{"compound": "orthorhombic Ni2La2Si", "space_group": "Immm", "method": "DFT (r2SCAN)", "absorption of a small sphere in water (400 to 700 nm) [μm²/μm³]": 15, "absorption of a small sphere in water (700 to 1350 nm) [μm²/μm³]": 4.3}
{"compound": "rhombohedral Hg2Na2Te3", "space_group": "R-3m", "method": "optB86b-vdW", "volume [Å³ per atom]": 30.9}
{"compound": "La4CICl4", "space_group": "C2/m", "method": "r2SCAN+rVV10", "magnetisation [T]": 0.023, "spin polarisation at Fermi level [%]": -32}
{"compound": "monoclinic ordered Rb0.25K0.5Na0.25I", "space_group": "P2/m", "method": "r2SCAN+rVV10", "energy above hull [meV/atom]": 22, "cohesive energy [eV/atom]": 2.82, "density [g/cm³]": 3.43, "formation energy with spin-orbit coupling [eV/atom]": -1.605}
{"compound": "Bi4V2O11", "space_group": "Cm", "system": "electrons", "method": "HSE06 with spin–orbit coupling", "highest power factor over relaxation time (300 K) [×10¹⁰ W/(m K² s)]": 5.9, "highest power factor over relaxation time (600 K) [×10¹⁰ W/(m K² s)]": 11, "highest power factor over relaxation time (900 K) [×10¹⁰ W/(m K² s)]": 14}
{"compound": "orthorhombic MgCa2S3", "space_group": "Immm", "method": "DFT (r2SCAN)", "static dielectric constant": 21.0}
{"compound": "orthorhombic Ni2Sc3Si3", "space_group": "Cmcm", "system": "Va_{Si}^{0}, Wyckoff position 8f (0, 0.12, 0.04), in the Si-rich limit", "method": "DFT (r2SCAN)", "unrelaxed formation energy [eV]": 3.08, "change of net moment [μB]": 0.0}
{"compound": "triclinic Ca8Ni15O40B", "space_group": "P1", "method": "r2SCAN+U", "formation energy [eV per atom]": -1.39}
{"compound": "2H-CuGaO2", "space_group": "P63/mmc", "method": "DFT (r2SCAN)", "rms displacement along one axis at 0 K (Cu) [Å]": 0.047, "rms displacement along one axis at 0 K (Ga) [Å]": 0.035, "rms displacement along one axis at 0 K (O) [Å]": 0.050}
{"compound": "LaFe2Ga2", "space_group": "I4/mmm", "method": "optPBE-vdW", "remark": "without LO-TO splitting", "highest zone-center phonon frequency [cm⁻¹]": 240}
{"compound": "tetragonal Pt3NiSr2Sb4", "space_group": "P-4m2", "method": "DFT (r2SCAN)", "absorption of a small sphere in water (400 to 700 nm) [μm²/μm³]": 24, "absorption of a small sphere in water (700 to 1350 nm) [μm²/μm³]": 7.7}
{"compound": "Ca8As5S", "space_group": "I-4", "method": "r2SCAN+rVV10", "elastic constant (C11) [GPa]": 105, "elastic constant (C12) [GPa]": 24.6, "elastic constant (C13) [GPa]": 23.6, "elastic constant (C33) [GPa]": 99.5, "elastic constant (C44) [GPa]": 21.7, "elastic constant (C66) [GPa]": 25.6}